Simulation summary

Compound  Symmetry  Case  Method  Remark  Result
KPt₅  P6/mmm  -  r2SCAN meta-GGA  -  density of electronic states at ε_F 0.79 per eV per atom
N₂Sc₄Zr  R3m  -  r2SCAN meta-GGA  -  mass per unit volume 4.14 g/cm3; formation energy ΔE_cp relative to the most competing phases 60 meV per atom; E_coh 5.68 eV/atom; electronic DOS g(E_F) 0.35 per eV per atom
ordered SnSe₀.₅S₀.₅  P2₁/m  -  r2SCAN+rVV10  -  elastic tensor component C44 21.8 GPa; elastic tensor component C55 22.4 GPa; elastic tensor component C66 36.8 GPa; elastic tensor component C15 1.6 GPa; elastic tensor component C25 0.7 GPa; elastic tensor component C35 0.8 GPa
GaNaP₂Sn  P6₃mc  temperature: 300  r2SCAN+rVV10  -  lattice thermal conductivity along the most conductive direction at 300 K (BTE, r2SCAN) 7.27 W/(m·K); isotopically pure average lattice thermal conductivity at 300 K (r2SCAN, BTE) 5.60 W/(m·K); fractional four-phonon contribution to the inverse lifetime of heat-carrying phonons at 300 K from Boltzmann transport theory at the r2SCAN level 12.3 %; phonon mean free path at 50% cumulative lattice thermal conductivity at 300 K (BTE, r2SCAN) 31.4 nm; κ_ph,a (300 K, r2SCAN BTE) 7.27 W/(m·K); b-axis κ_l at T = 300 K obtained by solving the BTE with the r²SCAN functional 7.27 W/(m·K)
ordered In₀.₆Al₀.₄P₀.₄Sb₀.₆  R3m  -  r2SCAN meta-GGA  -  frequency of the lowest Γ-point optical mode (negative values denote imaginary frequencies) 29.30 cm⁻¹
Ge₆PbSe₆SnTe₂  Pm  -  DFT (PBEsol)  -  mean bond length at the Sn site for 3-fold coordination 2.821 angstrom; mean bond length at the Pb site for 3-fold coordination 2.914 angstrom
(110)-oriented HfMgPt₂Sb₂ surface  I4̄2d  11.1 Å thick film  DFT-LDA  doubtful: it includes the strain energy of another functional's geometry  surface energy σ 1.50 J m-2
InPtSc  Pnma  -  r2SCAN meta-GGA  -  product of resistivity and electron mean free path along the least favourable axis 26.7 ×10⁻¹⁶ Ω m²